Simulation summary

When Sc2Zn3Al (space group Fmmm) is calculated with r2SCAN, the formation energy is -0.44 eV/atom.
When Al_{Zn} in tetragonal ordered Cu₂Cd₀.₅Zn₀.₅SnS₄ (space group P4̄2m) is calculated with r2SCAN with HSE06 band edges, the transition level above valence band (+1/0) is 1.12 eV and the transition level below conduction band (+1/0) is 0.01 eV.
We ran r2SCAN on SnGe3O8 (space group P3221) and found that its density is 4.47 g/cm³, its energy above competing phases is 145 meV/atom and its cohesive energy is 4.82 eV/atom.
We ran r2SCAN on hexagonal SnAgTm (space group P6₃mc) and found that its electrons per atom (filled shells, Tm 5d) is 2.1, its band centre from the Fermi level (filled shells, Tm 5d) is -2.71 eV, its electrons per atom (filled shells, Ag 4d) is 9.7, its band centre from the Fermi level (filled shells, Ag 4d) is -5.73 eV, its electrons per atom (filled shells, Sn 5s) is 1.4 and its band centre from the Fermi level (filled shells, Sn 5s) is -8.12 eV.
When orthorhombic trilithium vanadate (space group Pnma) is calculated with r2SCAN, the electron mass (along c) is 9.3 m_e and the electron mass (along b) is 30 m_e.
We ran PBEsol on cubic Ga₄As₃Bi (space group P4̄3m) (remark: without LO-TO splitting) and found that its highest zone-center phonon is 242 cm-1.
When neutral V_{Ti} (14-fold site) in tetragonal Co₂WTi₃ (space group P4/mmm) (calculated in a cell of 24 atoms) is calculated with PBEsol, the density of states within about 0.4 eV of the Fermi level is 0.995 states/eV per atom.
We ran r2SCAN+rVV10 with HSE06 band edges on P63/mmc Ru(0001) on I-42d CdSnP2(110) (remark: this method failed a lab check: a barrier's change between two metals on one substrate) and found that its electron barrier is 0.19 eV and its hole barrier is 1.01 eV.
When MgTiPd (space group P4/nmm) is calculated with r2SCAN, the computed band gap is 0.00 eV.
We ran r2SCAN on monoclinic SnAlAu₆ (space group C2/m) and found that its electrons per atom (filled shells, Sn 5p) is 2.6 and its band centre from the Fermi level (filled shells, Sn 5p) is -4.15 eV.
When monoclinic NaAuS₂O₈ (space group P2₁/c) is calculated with r2SCAN, the mean on site force constant (Na) is 35 N/m, the mean on site force constant (Au) is 466 N/m, the mean on site force constant (S) is 1190 N/m and the mean on site force constant (O) is 372 N/m.
When monoclinic Cu₂NaFr₂Cl₆ (space group C2/m) is calculated with r2SCAN+rVV10, the nearest neighbours (Cu–Cl) is 2.18 Å, the nearest neighbours (Na–Cl) is 2.72 Å and the nearest neighbours (Fr–Cl) is 3.62 Å.